{"compound": "VAgLiO4", "space_group": "Imma", "method": "r²SCAN+U", "cell volume per atom [Å³/atom]": 11.5}
{"compound": "BaSiH2", "space_group": "Pnma", "method": "DFT (PBEsol)", "heat of formation [eV per atom]": -0.38}
{"compound": "rock-salt rubidium bromide", "space_group": "Fm-3m", "lab value": "density = 3.35 g/cm³ (face-centred cubic), cohesive energy = 140.8 kcal/mol, or 3.053 eV per atom", "method": "DFT (r2SCAN)", "density ρ [g/cc]": 3.31, "cohesive energy [eV per atom]": 3.03}
{"compound": "CoRh", "space_group": "Pm-3m", "method": "DFT (r2SCAN)", "maximum local moment m_max [μ_B]": 2.32, "magnetisation μ0M [T]": 1.49, "absolute value of the spin polarization at EF [%]": 74, "FM stabilisation energy against the most favourable competing order [meV per magnetic atom]": 122}
{"compound": "Hg3PtSrBa3", "space_group": "R-3m", "method": "r²SCAN+rVV10", "solar absorptance of a flat surface [%]": 38, "negative of the ratio of the real to the imaginary part of the permittivity at 800 nm": 0.95}
{"compound": "CdEuSbH", "space_group": "P4/nmm", "method": "DFT (r2SCAN)", "density ρ [g/cc]": 7.33, "energy relative to the most stable decomposition products [meV/atom]": 3, "cohesive energy [eV per atom]": 2.68, "D(EF) [per eV per atom]": 0.02}
{"compound": "zirconium nitride iodide", "space_group": "Cc", "method": "hybrid DFT (HSE06)", "calculated band gap [eV]": 2.24}
{"compound": "SrS7O22", "space_group": "P1", "method": "DFT (r2SCAN)", "optical dielectric constant": 2.32}
{"compound": "Sn(NH2)Br", "space_group": "Immm", "method": "optB86b-vdW", "density ρ [g/cc]": 3.74}
{"compound": "Nb2CuRu", "space_group": "P4/mmm", "method": "MACE-MPA-0 (machine-learned potential)", "G_VRH [GPa]": 48.98, "VRH-averaged elastic modulus E [GPa]": 132.2, "elastic modulus C11 [GPa]": 223.8, "elastic modulus C12 [GPa]": 115.0, "elastic modulus C13 [GPa]": 119.0, "elastic modulus C33 [GPa]": 174.9}
{"compound": "Cd2MgSr", "space_group": "Fm-3m", "method": "DFT (r2SCAN)", "solar absorptance of a flat surface [%]": 28, "negative of the ratio of the real to the imaginary part of the permittivity at 300 nm": 0.64, "reflectance at 300 nm [%]": 50, "daylight transmittance at a film thickness of 10 nm [%]": 40}
{"compound": "MoBiN3", "system": "N-site C (C_N) (1-fold site) in a sheet, dopant: C, 6.67%", "method": "DFT (PBEsol)", "remark": "doubtful", "density of states N(E) averaged over approximately EF ± 0.4 eV [states/eV per atom]": 0.393}
{"compound": "K8O10P2", "space_group": "C2/m", "method": "hybrid DFT (HSE06)", "calculated direct gap Eg^dir [eV]": 4.31}
{"compound": "Rb2BaCr2O8", "space_group": "R-3m", "method": "r²SCAN+rVV10", "shear modulus [GPa]": 20, "Young's modulus of elasticity [GPa]": 53}
{"compound": "CuI with S impurities at 10^16.5 cm⁻³, grown at 350 °C under conditions corresponding to 0.81 on a scale from anion-poor (0) to anion-rich (1)", "method": "VASP (PBEsol with hybrid band edges)", "decimal logarithm of the hole number density per cubic centimetre": 19.22, "acceptor binding energy [eV]": 0.327, "log₁₀(compensating charge density/cm⁻³)": 18.07, "log₁₀(solubility/cm⁻³)": 18.57, "supersaturation in energy terms [eV]": -0.131}
{"compound": "FeCuK2O4", "space_group": "R-3m", "method": "r²SCAN+U", "density ρ [g/cc]": 4.44, "energy relative to the most stable decomposition products [meV/atom]": 157}
{"compound": "gallium antimonide", "system": "under uniaxial strain of +3% in the [001] direction, other dimensions fixed", "method": "SevenNet-l3i5+D3(BJ) (machine-learned potential)", "strain energy Es [meV/atom]": 4.287, "uniaxial tensile stress (negative in compression) [GPa]": 1.598}
{"compound": "hcp yttrium", "space_group": "P6_3/mmc", "system": "+0.5% equibiaxial strain in (0001)", "lab value": "unstrained Y (hcp, P63/mmc): resistivity = 57 μΩ cm (293 K)", "method": "DFT (PBEsol)", "room-temperature resistivity [uOhm cm]": 48.7}
{"compound": "AlPtTi2", "space_group": "I4/mmm", "method": "DFT (PBEsol)", "heat of formation [eV per atom]": -0.71}
{"compound": "Pt5Sc3", "space_group": "P6_3/mmc", "method": "DFT (PBE)", "net magnetization [μB per atom]": 0.00}
{"compound": "Zn15Ni8Y6", "space_group": "Fm-3m", "method": "the learned potential PET-OMATPES, at its own relaxed structure and not DFT's", "MLIP-relaxed volume [Å³/atom]": 15.85, "formation energy ΔEf with structures relaxed and evaluated by a machine-learned interatomic potential [eV per atom]": -0.386, "MLIP energy above competing phases (MLIP-relaxed structures) [meV/atom]": 35}
{"compound": "MnLi4O3", "space_group": "Cm", "method": "DFT (r2SCAN)", "density ρ [g/cc]": 2.89, "energy relative to the most stable decomposition products [meV/atom]": 49, "cohesive energy [eV per atom]": 4.18}
{"compound": "ScLiS2", "space_group": "R-3m", "system": "+0.75% uniaxial strain parallel to [1-100]", "method": "DFT (PBEsol)", "mean ε_trans [%]": -0.162}
{"compound": "PdMnF4", "space_group": "P-42_1m", "method": "r²SCAN+U", "net magnetization [μB per atom]": 0.00}